CaTe3O8 [C2/c] by HSE -> calculated minimum direct band gap 3.76 eV, calculated electronic band gap Eg with SOC included 3.65 eV, calculated smallest same-k valence-to-conduction gap with SOC 3.72 eV